Simulation summary

Crystal & Symmetry & Functional & Result \\
\hline
Cu2CdSnSeTe3 & Cm, monoclinic & MACE-MPA-0 (machine-learned potential) & unit cell volume 475.6 Å³; number of formula units Z 2 \\
Sc3Au2Cu intermetallic & P4/mmm, tetragonal & MACE-MPA-0 (machine-learned potential) & unit cell volume (6 atoms) 113.6 Å³; volume per atom 18.94 Å³ \\
RuCu intermetallic & Pm-3m, cubic & DFT-PBEsol & volume of the unit cell 24.77 Å³; number of atoms in the cell 2 \\
K8OSe3 & Pm-3m, cubic & hybrid DFT (HSE06) & unit cell volume (12 atoms) 403.7 Å³ \\
BaPdZn2 intermetallic & R-3m, rhombohedral & DFT (r2SCAN) & unit cell volume (hexagonal axes, 12 atoms) 289.4 Å³ \\
Tl2AgBrCl2 & Cmcm & r2SCAN+rVV10 & conventional cell volume (Z = 4) 753.6 Å³ \\
Rh6PdCu intermetallic & C2/m, monoclinic & hybrid DFT (HSE06) & volume of the conventional unit cell (16 atoms) 215.7 Å³; volume per atom 13.48 Å³ \\
niobium vanadium nitride NbVN2 & Imm2, orthorhombic & DFT-PBEsol & volume of the unit cell 76.52 Å³; number of formula units Z 2; volume per atom 9.566 Å³ \\
aluminum gallium phosphide Al3GaP4 & P-43m, cubic & GFN1-xTB (tight binding) & cell volume V 173.2 Å³; number of atoms in the cell 8; volume per atom 21.65 Å³ \\
cubic SrZrO3 & Pm-3m, cubic & DFT-PBE & unit-cell volume 72.77 Å³; number of atoms in the cell 5; volume per atom 14.55 Å³ \\
magnesium mercury zinc sulfide Mg2HgZnS4 & I-42m, tetragonal & hybrid DFT (HSE06) & unit cell volume (16 atoms) 362.7 Å³; volume per atom 22.67 Å³ \\
tantalum nickel germanide Ta2NiGe & P2_1/m, monoclinic & MACE-MPA-0 (machine-learned potential) & volume of the conventional unit cell 122.6 Å³; number of formula units Z 2 \\